Task: estimate the DFT (r2SCAN) result for trigonal Mn8TaTi3 in P3m1.
Answer: cell volume V (12 atoms) 170.5 Å³

Q: What does DFT (LDA) give for tetragonal AgGa4LaMg in P4/mmm?
A: The unit cell volume is 139.9 Å³ and the number of atoms in the cell is 7.

Q: What does optB86b-vdW give for LiPbSeBr in P4/nmm?
A: The unit cell volume (8 atoms) is 231.4 Å³.

Task: estimate the WC result for Cs2TaOI4Br in I4mm.
Answer: volume of the unit cell (18 atoms) 661.8 Å³

Q: What does DFT-PBE give for cubic Au in Fm-3m?
A: The unit cell volume is 72.91 Å³ and the number of atoms in the cell is 4.

Task: estimate the DFT-PBE result for orthorhombic AgAuCs2 in Amm2.
Answer: volume of the unit cell (8 atoms) 352.6 Å³

Task: estimate the PET-OMat-S (machine-learned potential) result for tetragonal NiPtTi4 in P4/mmm.
Answer: unit-cell volume 92.32 Å³ and number of atoms in the cell 6

Task: estimate the DFT (r2SCAN) result for monoclinic Cu2MgS3SiTe in Cm.
Answer: conventional cell volume 328.5 Å³, number of atoms in the cell 16 and volume per atom 20.53 Å³

Task: estimate the DFT-PBEsol result for hexagonal Al3Pd2Sr in P6/mmm.
Answer: cell volume 111.1 Å³ and number of atoms in the cell 6

Q: What does DFT-PBE give for tetragonal CuO6P2 in I4122?
A: The unit-cell volume is 1001 Å³ and the number of formula units Z is 4.

Q: What does DFT (r2SCAN) give for BaCuSeCl in P4/nmm?
A: The unit cell volume is 197.6 Å³, the number of formula units Z is 2 and the volume per atom is 24.70 Å³.

Task: estimate the PET-MAD-S 1.6 (machine-learned potential) result for BeZn3Te4 in P-43m.
Answer: conventional cell volume 216.1 Å³ and number of formula units Z 1

Task: estimate the DFT (r2SCAN) result for monoclinic Lu2Na2OS3 in C2 (remark: doubtful: the cell's symmetry or starting geometry may have kept it from a lower structure).
Answer: unit cell volume (Z = 2) 307.5 Å³

Q: What does DFT (r2SCAN) give for cubic AgInRhSc in F-43m?
A: The conventional cell volume (16 atoms) is 283.7 Å³.

Q: What does DFT-PBEsol give for LuTaO4 in P-4m2?
A: The unit cell volume is 66.32 Å³ and the number of formula units Z is 1.

Task: estimate the r2SCAN+SOC result for orthorhombic AuPd in Pmmn.
Answer: cell volume 64.45 Å³, number of formula units Z 2 and volume per atom 16.11 Å³

Task: estimate the rVV10 result for trigonal Se in P3121.
Answer: unit cell volume (3 atoms) 80.29 Å³

Q: What does DFT (r2SCAN) give for monoclinic CGe2Si6Sn3 in Cm?
A: The cell volume V (24 atoms) is 522.9 Å³.

Task: estimate the WC result for Fe in I4/mmm.
Answer: unit-cell volume 20.78 Å³ and number of atoms in the cell 2

Q: What does DFT (r2SCAN) give for cubic AlGaPt in F-43m?
A: The cell volume V is 206.9 Å³, the number of atoms in the cell is 12 and the volume per atom is 17.24 Å³.

Q: What does DFT (r2SCAN) give for monoclinic CuLiMgO4Si in Pc?
A: The cell volume V (Z = 2) is 169.9 Å³.

Q: What does DFT (r2SCAN) give for tetragonal AuPd5 in P4/mmm?
A: The conventional cell volume is 92.38 Å³ and the number of formula units Z is 1.

Q: What does PET-OMat-S (machine-learned potential) give for VN in P63mc?
A: The unit-cell volume is 43.78 Å³ and the number of atoms in the cell is 4.

Task: estimate the DFT-PBEsol result for orthorhombic N4TiW3 in Imm2.
Answer: unit-cell volume 157.6 Å³ and number of formula units Z 2